Simulation summary

## rhombohedral Au4MgSc3 (R-3m)
r²SCAN results
colour CIELAB (L*): 72
colour CIELAB (a*): 12
colour CIELAB (b*): 10
colour CIELAB (C*): 16

## tetragonal AlRu5Sc4 (P4/mmm)
r²SCAN results
colour CIELAB (L*): 68
colour CIELAB (a*): -1
colour CIELAB (b*): -5
colour CIELAB (C*): 5

## orthorhombic AuCu2Y6 (Immm)
r²SCAN results
colour CIELAB (L*): 80
colour CIELAB (a*): 2
colour CIELAB (b*): 2
colour CIELAB (C*): 3

## orthorhombic AlAgY2 (Pmma)
r²SCAN results
colour CIELAB (L*): 78
colour CIELAB (a*): -1
colour CIELAB (b*): 4
colour CIELAB (C*): 4

## monoclinic Th4GeAsS2 (P2/m)
r2SCAN+rVV10 results
colour CIELAB (L*): 65
colour CIELAB (a*): 1
colour CIELAB (b*): 9
colour CIELAB (C*): 9

## Ca2Pd6B (P4/mmm)
r²SCAN results
colour CIELAB (L*): 78
colour CIELAB (a*): 0.00
colour CIELAB (b*): 1
colour CIELAB (C*): 1

## Zr8ON2 (C2/m)
r²SCAN results
colour CIELAB (L*): 77
colour CIELAB (a*): 0.00
colour CIELAB (b*): 1
colour CIELAB (C*): 1

## monoclinic AuPd3Sb (C2/c)
r²SCAN results
colour CIELAB (L*): 79
colour CIELAB (a*): 2
colour CIELAB (b*): 7
colour CIELAB (C*): 7